First-principles data

When monoclinic BiPbPd$_{2}$ (Cm, no. 8) is calculated with r2SCAN, the volume of the unit cell (Z = 4) is 338.7 Å³.
When trigonal F$_{3}$Ga$_{2}$H$_{6}$O$_{6}$Tl (P$\bar{3}$c1, no. 165) is calculated with HSE06+D3, the volume of the unit cell is 337.3 Å³, the number of atoms in the cell is 36 and the volume per atom is 9.370 Å³.
We ran r2SCAN+rVV10 on Zr3N3I2Cl2 (P1) and found that its volume of the unit cell (20 atoms) is 458.2 Å³.
We ran r2SCAN on monoclinic Ba$_{2}$PPt$_{2}$Si (P2$_{1}$, no. 4) and found that its volume of the unit cell (12 atoms) is 289.7 Å³.
We ran PET-OMat-S (machine-learned potential) on trigonal SeSnTe$_{2}$Zn$_{2}$ (P$\bar{3}$m1, no. 164) and found that its volume of the unit cell (Z = 1) is 149.9 Å³.
We ran r2SCAN on orthorhombic GaPdPt$_{2}$ (Fmmm, no. 69) and found that its volume of the unit cell (32 atoms) is 476.2 Å³ and its volume per atom is 14.88 Å³.
When rhombohedral Cr$_{4}$MgS$_{6}$ (R$\bar{3}$, no. 148) is calculated with PBEsol, the volume of the unit cell (hexagonal axes, 33 atoms) is 496.0 Å³.
We ran r2SCAN on orthorhombic Ir$_{5}$Nb$_{3}$ (Amm2, no. 38) and found that its volume of the unit cell (Z = 2) is 245.8 Å³.
When orthorhombic Ca$_{3}$Ge$_{3}$Pt$_{2}$ (Cmcm, no. 63) is calculated with r2SCAN, the volume of the unit cell (Z = 4) is 673.3 Å³.
We ran PET-OMAD-S (machine-learned potential) on ScHfAs (P4/nmm) and found that its volume of the unit cell (6 atoms) is 116.4 Å³ and its volume per atom is 19.41 Å³.
We ran PBE on AlN (Fm-3m) and found that its volume of the unit cell (Z = 4) is 68.08 Å³.
We ran r2SCAN+rVV10 on rhombohedral Ce$_{2}$(C$_{3}$H$_{2}$O$_{6}$)$_{3}$·6H$_{2}$O (R32, no. 155) and found that its volume of the unit cell (hexagonal axes) is 1697 Å³ and its number of formula units Z is 3.
When orthorhombic Al$_{2}$AsIn$_{2}$P$_{3}$ (Pmm2, no. 25) is calculated with WC, the volume of the unit cell is 189.5 Å³ and the number of formula units Z is 1.
When trigonal Mo$_{2}$Nb$_{4}$Ru$_{3}$ (P$\bar{3}$m1, no. 164) is calculated with PBEsol, the volume of the unit cell (Z = 1) is 140.7 Å³ and the volume per atom is 15.63 Å³.
We ran PET-MAD-S 1.6 (machine-learned potential) on hexagonal C$_{3}$SiV$_{4}$ (P6$_{3}$/mmc, no. 194) and found that its volume of the unit cell is 161.7 Å³ and its number of formula units Z is 2.
We ran SevenNet-0 (machine-learned potential) on tetragonal Hf$_{2}$O$_{6}$PbSr (P4/mmm, no. 123) and found that its volume of the unit cell (10 atoms) is 142.7 Å³.